{"compound": "NaLiZnTe2", "space_group": "P3m1", "system": "(11-20) surface, 13.3 Å film", "method": "HSE06 hybrid DFT", "E_vac − E_CBM [eV]": 2.94}
{"compound": "Al2(SO4)(OH)3Cl·6H2O", "space_group": "C2/c", "system": "(31-1) surface, ending in H (out of O2H3) over 2 H, half a plane of O, H, O2H2 (out of O2H3) and OH, from the bulk band edges", "method": "HSE06 hybrid DFT", "E_vac − E_CBM [eV]": 1.12}
{"compound": "CaOBr", "space_group": "C2/m", "system": "two-dimensional crystal, 2 layers", "method": "DFT (PBEsol)", "E_vac − E_CBM [eV]": 4.41}
{"compound": "C20H26CoF8N4O10", "space_group": "P-1", "system": "(110) face, H (out of C2OH) termination above C (out of C2OH), 2 H (out of FH2), HN (out of H2N), CH (out of COH), C, OH (out of OFH), CN, a half-occupied layer of H and CF, from the bulk band edges", "method": "HSE06 hybrid DFT", "E_vac − E_CBM [eV]": 0.70}
{"compound": "Ca3SnS4", "space_group": "P4/mmm", "system": "(001) face, a half-occupied layer of SnS termination above CaS, from the bulk band edges", "method": "HSE06 hybrid DFT", "E_vac − E_CBM [eV]": 3.58}
{"compound": "SbSe2", "space_group": "C2/m", "system": "(11-2) face, SbSe2 termination above SbSe2, from the bulk band edges", "method": "r2SCAN+rVV10", "E_vac − E_CBM [eV]": 4.39}
{"compound": "Mg2HgCdSe4", "space_group": "I-42m", "system": "(110) face, HgCdSe2 termination above Mg2Se2, from the bulk band edges", "method": "HSE06 hybrid DFT", "E_vac − E_CBM [eV]": 4.65}
{"compound": "SnO", "space_group": "P212121", "system": "(010) surface, 8.2 Å film", "method": "HSE06 hybrid DFT", "E_vac − E_CBM [eV]": 3.28, "experimental value": "SnO (P4/nmm): surface electron affinity = 3.8 eV (printed film about 4 nm thick, UPS)"}
{"compound": "InAl2NAs2", "system": "(11-20) slab, about 8 Å thick (on the ordered crystal's own axes)", "method": "TASK", "E_vac − E_CBM [eV]": 3.76}
{"compound": "CsCuS4", "space_group": "P212121", "system": "(010) face, S termination above CuS, from the bulk band edges", "method": "r2SCAN+rVV10", "E_vac − E_CBM [eV]": 3.04}
{"compound": "Cu2HgSiSeTe3", "space_group": "Cm", "system": "(010) face, 8.5 Å film", "method": "DFT-LDA", "remark": "doubtful: the cells may differ in a second way, such as a distortion that only some of them made, so their differences needn't come from the stated change", "E_vac − E_CBM [eV]": 4.38}
{"compound": "SrCu2GeS4", "space_group": "P3221", "system": "(10-10) face, S termination above S and Sr, from the bulk band edges", "method": "HSE06 hybrid DFT", "E_vac − E_CBM [eV]": 3.16}